DFT results

SiGeC2 (space group Ama2) by PBEsol → conventional cell volume (16 atoms) 220.7 Å³
VW2SiGe5 (space group Cm) by MACE-MPA-0 (machine-learned potential) → cell volume V (Z = 2) 267.7 Å³
Ag2HgSiS4 (space group I-42m) by r2SCAN → volume of the conventional unit cell (16 atoms) 358.6 Å³, volume per atom 22.41 Å³
Cu5AuAs2 (space group I4/mmm) by r2SCAN → unit cell volume 386.4 Å³, number of atoms in the cell 16, volume per atom 24.15 Å³
Ni3AgZn4 (space group Cmmm) by PBE → conventional cell volume (Z = 2) 209.1 Å³, volume per atom 13.07 Å³
Fe2Co (space group I4/mmm) by SevenNet-l3i5 (machine-learned potential) → conventional cell volume 69.98 Å³, number of formula units Z 2
dicesium chromate (space group C2/m) by r²SCAN+U → conventional cell volume 604.2 Å³, number of atoms in the cell 28
trigonal tellurium by LDA → cell volume V 94.29 Å³, number of atoms in the cell 3, volume per atom 31.43 Å³
D024 ZrPd3 (space group P63/mmc) by vdW-DF-cx → unit-cell volume 251.5 Å³, number of atoms in the cell 16
Mg2BC2 (space group I4/mmm) by MS-B86bl → unit cell volume 117.6 Å³, number of atoms in the cell 10
Nd2CBr2 (space group P-3m1) by r²SCAN+rVV10 → unit cell volume 131.8 Å³, number of formula units Z 1, volume per atom 26.36 Å³
stishovite (SiO2) (space group P42/mnm) by BKS (force field) → unit-cell volume 45.75 Å³, number of atoms in the cell 6